DFT results

crystal	space group	functional	Re εr at 633 nm wavelength	imaginary permittivity ε″ at 633 nm
strontium calcium palladium silicide (SrCaPdSi3)	Fmmm, #69	DFT (r2SCAN)	4.2	13